We ran DFT-PBEsol on TaMoCuPt (Pmmm) and found that its lowest zone-center optical phonon frequency (negative if imaginary) is 111.9 cm-1, its average linear CTE at room temperature is 8.068 ×10⁻⁶ K⁻¹, its average Grüneisen parameter at room temperature is 2.153, its Cp at room temperature is 99.36 J/(mol K) and its entropy (298.15 K) is 145.28 J/(mol K).
When Mo2Co5Ir (Amm2) is calculated with DFT-r2SCAN, the energy above the convex hull is 107 meV per atom, the cohesive energy Ec is 5.23 eV per atom, the electronic DOS g(EF) is 0.58 per eV per atom, the unrenormalised electronic heat capacity coefficient is 10.88 mJ/(mol K²), the ρ is 11.63 g/cm³ and the energy of formation including the spin-orbit interaction is 0.020 eV per atom.